DFT results

DFT-r2SCAN predicts that Nb₄Ta₅Zr (P4/mmm) has an unscreened free-carrier plasma energy ħω_p of 6.37 eV, an unscreened plasma energy (minimum over polarisation directions) of 4.32 eV, a ħω of the lowest plasmon of 13.46 eV, a localized surface plasmon resonance quality factor −ε_1/ε_2 at 633 nm of 0.47, a solar absorptance of an opaque sample of 32 % and a visible light transmittance of a 10 nm film of 34 %.

DFT-r2SCAN predicts that Y3PdGa5 (P-62m) has an unscreened free-carrier plasma energy ħω_p of 2.68 eV, an unscreened plasma energy (minimum over polarisation directions) of 2.53 eV, a ħω of the lowest plasmon of 14.17 eV, a solar absorptance of an opaque sample of 46 %, a visible light transmittance of a 10 nm film of 17 % and a width of the photon-energy range with hyperbolic dispersion of 0.00 eV.